First-principles data

| formula | symmetry | method | VB spin splitting [meV] | linear spin-splitting coefficient for holes [eV Å] | spin splitting Δ_CB [meV] | spin-splitting coefficient α_CB [eV Å] |
|---|---|---|---|---|---|---|
| AgBSe2 | Cm | r²SCAN + spin-orbit coupling | 0.00 | 0.16 | 0.00 | 0.30 |